DFT results

crystal & symmetry & theory & result \\
\hline
Zr$_3$Co$_2$RuSb$_3$ & No. 119 & DFT-r2SCAN & magnetic moment 0.00 μB/formula unit \\
GaAl$_3$N$_4$ & No. 186 & DFT-HSE06 & net magnetic moment 0.00 μB per formula unit \\
Pb$_2$TiO$_6$ & No. 15 & r²SCAN+rVV10 & net moment per formula unit 0.00 μB \\
KYSe2 & R-3m & r²SCAN+rVV10 & net moment 0.00 μB/formula unit \\